We ran r2SCAN+U on CoTa3(PO4)6 in P1 and found that its effective valence band density of states (300 K) is 1.4e+21 cm^-3, its splitting between the top valence band and the next same-spin band is 0.00 eV and its energy spacing ΔE between the α- and β-spin valence-band tops is 0.01 eV.

When Ca5Pb9MnSi9O33 in P-6 is calculated with r2SCAN+U, the effective valence band density of states (300 K) is 8.2e+20 cm^-3, the splitting between the top valence band and the next same-spin band is 0.00 eV and the energy spacing ΔE between the α- and β-spin valence-band tops is 0.84 eV.

We ran r2SCAN+U on Pb2CoPuO6 in C2/m and found that its effective valence band density of states (300 K) is 1e+20 cm^-3, its splitting between the top valence band and the next same-spin band is 0.38 eV and its energy spacing ΔE between the α- and β-spin valence-band tops is 0.19 eV.

When LiNpS2 in I41/amd is calculated with DFT (r2SCAN), the effective valence band density of states (300 K) is 3e+19 cm^-3, the splitting between the top valence band and the next same-spin band is 0.00 eV and the energy spacing ΔE between the α- and β-spin valence-band tops is 2.17 eV.

We ran r2SCAN+U+rVV10 on Cs2CoBr2F2 in C2/m and found that its effective valence band density of states (300 K) is 6.3e+20 cm^-3, its splitting between the top valence band and the next same-spin band is 0.43 eV and its energy spacing ΔE between the α- and β-spin valence-band tops is 0.21 eV.

We ran r2SCAN+rVV10 on Rb2NbBr2Cl4 in I4/mmm and found that its effective valence band density of states (300 K) is 3.1e+19 cm^-3, its splitting between the top valence band and the next same-spin band is 2.54 eV and its energy spacing ΔE between the α- and β-spin valence-band tops is 2.13 eV.

We ran DFT (r2SCAN) on KEuCr2O8 in C2/m and found that its effective valence band density of states (300 K) is 4.5e+20 cm^-3, its splitting between the top valence band and the next same-spin band is 0.01 eV and its energy spacing ΔE between the α- and β-spin valence-band tops is 0.38 eV.

We ran r2SCAN+U on CaCo2(PO4)2 in P-1 and found that its effective valence band density of states (300 K) is 1.2e+21 cm^-3, its splitting between the top valence band and the next same-spin band is 0.00 eV and its energy spacing ΔE between the α- and β-spin valence-band tops is 0.24 eV.

We ran r2SCAN+U on ErVF6 in Fm-3m and found that its effective valence band density of states (300 K) is 1.5e+21 cm^-3 and its splitting between the top valence band and the next same-spin band is 0.00 eV.

When ZnNiVO4 in Imma is calculated with r2SCAN+U, the effective valence band density of states (300 K) is 3.5e+20 cm^-3, the splitting between the top valence band and the next same-spin band is 0.00 eV and the energy spacing ΔE between the α- and β-spin valence-band tops is 1.05 eV.

When Ca2CuRuO6 in P21/c is calculated with DFT (r2SCAN), the effective valence band density of states (300 K) is 5.3e+19 cm^-3, the splitting between the top valence band and the next same-spin band is 0.09 eV and the energy spacing ΔE between the α- and β-spin valence-band tops is 0.49 eV.

We ran r2SCAN+U on CuFeO3 in R-3 and found that its effective valence band density of states (300 K) is 2.5e+20 cm^-3, its splitting between the top valence band and the next same-spin band is 0.00 eV and its energy spacing ΔE between the α- and β-spin valence-band tops is 0.29 eV.